DFT results

When Ta₅Nb₃Pt₄ (I4mm) is calculated with r2SCAN, the unit cell volume is 411.8 Å³ and the number of formula units Z is 2.
We ran r2SCAN+rVV10 on Lu₂BiCl₂ (P3̄m1) and found that its unit cell volume is 133.7 Å³ and its number of formula units Z is 1.
When Zr₈Cu (I4/mmm) is calculated with PET-OMat-S (machine-learned potential), the unit cell volume (18 atoms) is 392.9 Å³.
When CoPd₈ (I4/mmm) is calculated with PBEsol, the unit cell volume is 255.4 Å³, the number of atoms in the cell is 18 and the volume per atom is 14.19 Å³.
When Ga₄Te₃SSe₂ (P1) is calculated with MACE-MPA-0 (machine-learned potential), the unit cell volume is 293.9 Å³ and the number of atoms in the cell is 10.
We ran r2SCAN on CoNi4Cu5 (C2/m) and found that its unit cell volume (20 atoms) is 220.0 Å³ and its volume per atom is 11.00 Å³.
We ran r2SCAN+rVV10 on MgCdZn₂Se₄ (R3m) and found that its unit cell volume (hexagonal axes) is 594.0 Å³, its number of formula units Z is 3 and its volume per atom is 24.75 Å³.
When Ag2BeSiTe4 (I-42m) is calculated with r2SCAN, the unit cell volume (Z = 2) is 452.0 Å³.
When YSc₂N₃ (P3̄m1) is calculated with LDA, the unit cell volume (Z = 1) is 70.89 Å³ and the volume per atom is 11.81 Å³.
When HgSnAsSb (R3m) is calculated with r2SCAN, the unit cell volume (hexagonal axes, 12 atoms) is 382.6 Å³ and the volume per atom is 31.88 Å³.
We ran r2SCAN+U on KCu₂Mg₂V₃O₁₂ (C2/c) and found that its unit cell volume (Z = 4) is 982.4 Å³.
When Ti5Co4Al (P4/mmm) is calculated with EAM (force field) (remark: doubtful: it relaxed to a cell whose proportions differ from the given one's by over 8%), the unit cell volume (Z = 1) is 148.1 Å³ and the volume per atom is 14.81 Å³.
When CSi7 (Pmm2) is calculated with SevenNet-l3i5 (machine-learned potential), the unit cell volume is 141.6 Å³ and the number of atoms in the cell is 8.
When rock-salt MgSe (Fm3̄m) is calculated with r2SCAN, the unit cell volume (Z = 4) is 163.1 Å³ and the volume per atom is 20.39 Å³.
When Pt2CuAl2 (P3m1) is calculated with PBEsol, the unit cell volume (Z = 1) is 77.52 Å³ and the volume per atom is 15.50 Å³.
We ran r2SCAN+rVV10 on Rb₅PSe₄Cl₂ (Amm2) and found that its unit cell volume is 861.6 Å³, its number of formula units Z is 2 and its volume per atom is 35.90 Å³.